Calculated properties

- hexagonal sodium antimonide in P6_3/mmc: r2SCANh volume of the unit cell (Z = 2) 233.0 Å³, volume per atom 29.12 Å³
- Pd4B3 in C2/c: SevenNet-0 (machine-learned potential) volume of the unit cell 321.5 Å³, number of atoms in the cell 28
- L12 Rh3V: rev-vdW-DF2 volume of the unit cell 54.11 Å³, number of formula units Z 1
- AuCd-type IrMo: optB86b-vdW volume of the unit cell (4 atoms) 59.22 Å³, volume per atom 14.80 Å³
- HgMgCa4P4 in Cm: DFT-HSE06 volume of the unit cell 473.0 Å³, number of atoms in the cell 20
- CoOsSb4 in P2/m: PET-OMat-S (machine-learned potential) volume of the unit cell 127.8 Å³, number of formula units Z 1, volume per atom 21.30 Å³
- AlIrCa in Pnma: DFT-r2SCAN volume of the unit cell 230.9 Å³, number of formula units Z 4, volume per atom 19.24 Å³
- NiPtF6 in P-31c: DFT-PBE volume of the unit cell (16 atoms) 195.8 Å³
- AlCuRu2 in P4/mmm: DFT-PBEsol volume of the unit cell (Z = 1) 51.07 Å³, volume per atom 12.77 Å³
- ZnLi2B2 in P-6m2: DFT-PBE volume of the unit cell (Z = 1) 60.15 Å³
- Ti2CoMgO6 in R3: PET-OMat-S (machine-learned potential) volume of the unit cell (hexagonal axes, 30 atoms) 316.7 Å³, volume per atom 10.56 Å³
- spinel CoFe2O4 in Fd-3m: DFT-r2SCAN volume of the unit cell 589.7 Å³, number of formula units Z 8, volume per atom 10.53 Å³
- Al3AgAs2Se2 in P-4m2: DFT-r2SCAN volume of the unit cell 190.1 Å³, number of atoms in the cell 8
- YbYGa4 in P6/mmm: DFT-r2SCAN volume of the unit cell (6 atoms) 126.8 Å³
- SnHfSc2C in P4/mmm: DFT-r2SCAN volume of the unit cell 91.49 Å³, number of formula units Z 1
- A15 Nb3Sn in Pm-3n: DFT-PBEsol volume of the unit cell 147.0 Å³, number of atoms in the cell 8, volume per atom 18.37 Å³
- BiGaTi2S6 in P21/m: DFT-r2SCAN volume of the unit cell 431.2 Å³, number of atoms in the cell 20
- Ba2PbSnO6 in Fm-3m: DFT (LDA) volume of the unit cell 574.1 Å³, number of formula units Z 4
- VCu3Se2Te2 in R3m: DFT-HSE06 volume of the unit cell (hexagonal axes, 48 atoms) 1181 Å³
- diamond-cubic Ge in Fd-3m: DFT-PBE volume of the unit cell (8 atoms) 190.9 Å³
- W3TiCN3 in P3m1: DFT-PBEsol volume of the unit cell 80.62 Å³, number of atoms in the cell 8
- Sc3TlC in Pm-3m: DFT-PBE volume of the unit cell (5 atoms) 94.57 Å³
- YLiRb2I6 in Fm-3m: N12 volume of the unit cell 1671 Å³, number of atoms in the cell 40
- ordered Na0.5Li0.5N3 in C2/m: r2SCAN+rVV10 volume of the unit cell (16 atoms) 190.1 Å³, volume per atom 11.88 Å³